crystal  symmetry  case  method  remark  result
RbAuO2  Cmcm  mobile holes (h⁺)  HSE06 with spin–orbit coupling  -  Seebeck coefficient at 900 K (doping 1e+18 per cm³) 833 μV/K; Seebeck coefficient at 900 K (doping 1e+19 per cm³) 634 μV/K; Seebeck coefficient at 900 K (doping 1e+20 per cm³) 436 μV/K; Seebeck coefficient at 900 K (doping 1e+21 per cm³) 239 μV/K
Ca2Rh5Ga2Sb  P4/mbm  -  DFT-r2SCAN  -  mean Bader charge (Ca) 1.36 e; mean Bader charge (Rh) -0.71 e; mean Bader charge (Ga) 0.28 e; mean Bader charge (Sb) 0.29 e
Ca6Ag3Zn  P21/m  -  DFT-r2SCAN  -  resistivity times mean free path along worst axis 34.3 ×10⁻¹⁶ Ω m²
Al2PAs  R-3m  -  GFN1-xTB (tight binding)  -  shear modulus (Hill average) 37.57 GPa; Young's modulus (Hill average) 98.64 GPa; elastic constant C11 134.7 GPa; elastic constant C12 59.27 GPa; elastic constant C13 69.94 GPa; elastic constant C33 122.9 GPa
MgIrCuZn  F-43m  -  DFT-r2SCAN  elastically unstable  elastic constant (C11) 137 GPa; elastic constant (C12) 148 GPa; elastic constant (C44) 93.5 GPa
Ca4Bi4O8IBr3  Cm  -0.5% biaxial strain in the (010) plane  DFT-r2SCAN  -  theoretical smallest direct gap 3.816 eV
Li3YAc2Se6  C2/m  -  DFT-HSE06  -  theoretical least direct gap 2.55 eV; theoretical band gap with spin-orbit coupling 2.39 eV; theoretical least direct gap with spin-orbit coupling 2.47 eV
RbHg2ScTe4  I222  -  DFT (LDA)  -  volume 34.9 Å³ per atom
Cs4(SH)2Se  I4/mmm  -  r²SCAN+rVV10 shifted to the HSE06 gap  -  refractive index at long wavelengths 1.87; electronic permittivity 3.50; refractive index at 589 nm 1.95; birefringence at long wavelengths 0.092; birefringence at 589 nm 0.115; Abbe number 12
Tl4Nb2S11  P-1  -  r²SCAN+rVV10, corrected for spin-orbit coupling  -  theoretical least direct gap 1.33 eV
CsZn4P2As  P4/mmm  -  DFT-PBEsol  -  lowest optical phonon at the zone centre (negative if imaginary) -90.70 cm⁻¹
La4PdTe3  Cmmm  -  r²SCAN+rVV10  -  formation energy -1.54 eV per atom